Computed values

Compound; Space group; Case; Functional; Remark; Result
CuSe2(101) grown on Mg3Sb2(10-11); -; -; r²SCAN+rVV10; -; "shortest nearest-neighbour distance across the interface 2.58 Å; interfacial dipole 1.08 eV"
SrPtCuAl5; Imm2, orthorhombic; -; r2SCAN; -; "4d-projected local density of states at the Fermi level per eV per strontium atom 0.27; 5d-projected local density of states at the Fermi level per eV per platinum atom 0.17; 3d-projected local density of states at the Fermi level per eV per copper atom 0.066; 3p-projected local density of states at the Fermi level per eV per aluminum atom 0.24"
InGaN2; Pmc21; N 1s core level; HSE06; -; core-level-to-VBM binding energy difference 394.56 eV
NaFe(SeO4)2; C2/m; -; r²SCAN+U; -; "band gap pressure coefficient 8.2 meV/GPa; calculated slope of E_g versus the natural logarithm of volume -0.26 eV; calculated dE_g^dir/d ln V -0.25 eV; d ln M/d ln V 0.00; B 31.3 GPa"
Mg3MnO4; Cmmm; -; r²SCAN+U shifted to the HSE06 gap; -; "n_a(589 nm) 1.82; refractive index n along [010] at λ = 589 nm 1.81; refractive index for 589 nm light polarised parallel to the c-axis 1.81"
Y2NiPdC; P4/mmm, tetragonal; -; r2SCAN; -; "small-sphere absorption in water over the 400–700 nm range 21 μm²/μm³; small-sphere absorption in water over the 700–1350 nm range 6.8 μm²/μm³"
Ag2SeBr8; P-1, triclinic; -; r²SCAN+rVV10 shifted to the HSE06 gap; -; "long-wavelength refractive index 2.69; high-frequency dielectric constant 7.24; RI at 589 nm 3.69; static electronic birefringence 0.722; Δn at 589 nm 2.221; optical absorption edge at 1 μm⁻¹ (direct transitions only) 1.93 eV"
GdNi2O4; Fd-3m; -; r²SCAN+U; -; "lightness (L*) 54; color coordinate a* 7; b* value 44; colour coordinate C* (CIELAB) 45"
C14H10HgN6S2; C2/c, monoclinic; -; r²SCAN+rVV10; -; "band gap pressure coefficient -76.0 meV/GPa; calculated slope of E_g versus the natural logarithm of volume 0.75 eV; calculated dE_g^dir/d ln V 0.56 eV; B 9.9 GPa"
MgFeAlO4; P4122; -; r²SCAN+U; -; "Fe 3d PDOS per atom integrated over occupied states 5.6; occupied Fe 3d band center relative to the valence band maximum -5.68 eV; Al 3p PDOS per atom integrated over occupied states 0.6; occupied Al 3p band center relative to the valence band maximum -4.04 eV; O 2p PDOS per atom integrated over occupied states 5.3; occupied O 2p band center relative to the valence band maximum -2.83 eV"
La12Ni6Bi; Im-3, cubic; -; r2SCAN; -; "optical reflectivity R at 450 nm 50 %; optical reflectivity R at 550 nm 52 %; optical reflectivity R at 633 nm 54 %; optical reflectivity R at 650 nm 54 %"
low quartz (SiO2); -; Mg_Si–S_O; PBE0; "Mg_Si–S_O(+3) has rearranged away from the named sites; Mg_Si–S_O(+3) may not be converged; the host may rearrange around Mg_Si–S_O(+3)"; charge-state transition level (3+/2+) referenced to the VBM 1.11 eV
wurtzite GaN; -; Mo_i center; HSE06; further charges may be stable; emission FWHM at 300 K for electron capture in charge state +3 0.52 eV
Li3GaH (110) surface; Pm-3m, cubic; -; r2SCAN; perhaps lowered by a distortion; surface energy σ 0.60 J m-2
C22H32N2NiO10; P1, triclinic; -; r²SCAN+rVV10; -; "N_V (300 K) 3.6e+20 cm^-3; energy offset ΔE to the next same-spin valence band 0.05 eV; magnitude of the VBM offset between spin channels 0.10 eV"
Ba2Bi2O2Se3; C2/m, monoclinic; -; MACE-MPA-0 (machine-learned potential); -; formation enthalpy -1.58 eV/atom
TiAl2Si; I4/mmm, tetragonal; using the ZrAl2Si cell parameters; HSE06; -; lowest optical-branch frequency at the BZ center (negative for an imaginary mode) 164.2 cm⁻¹
UTiCl6; C2/m, monoclinic; -; r²SCAN+U+rVV10; -; "formation energy relative to the convex hull 77 meV atom⁻¹; D_calc 3.90 g/cm³; ΔE_f with SOC -2.004 eV/atom"
K3ScSb2; Ibam; -; r²SCAN+rVV10; -; "elastic stiffness constant C11 19.0 GPa; elastic stiffness constant C12 12.9 GPa; elastic stiffness constant C13 7.6 GPa; elastic stiffness constant C22 28.2 GPa; elastic stiffness constant C23 14.3 GPa; elastic stiffness constant C33 36.9 GPa"
SrLaAuGa; F-43m; -; MS-PBEl; -; "electronic density of states near the Fermi level (within about 0.2 eV) 0.696 states/eV per atom; average band velocity magnitude at E_F 4.727 10⁵ m/s"
ZnCoGeO4; P4_122, tetragonal; -; r²SCAN+U; -; "formation energy relative to the convex hull 30 meV atom⁻¹; D_calc 5.91 g/cm³"
Cu6Mn13Ga5Te24; C222; -; a learned potential, quasi-harmonic to first order, on a structure that the potential relaxed and DFT didn't; -; linear thermal expansion coefficient α_c at 300 K calculated with a machine learning interatomic potential 1.0 ×10⁻⁶ K⁻¹
K3Sr2NpO6; C2/m, monoclinic; -; r²SCAN+U; -; "Bader partial charge averaged over K sites 0.81 e; Bader partial charge averaged over Sr sites 1.56 e; Bader partial charge averaged over Np sites 2.59 e; Bader partial charge averaged over O sites -1.36 e"
Cu2AlBS4; I-4, tetragonal; Si_B center; HSE06; -; "charge-state transition level (+/-) referenced to the VBM 2.39 eV; charge-state transition level (+/-) under the CBM 0.61 eV"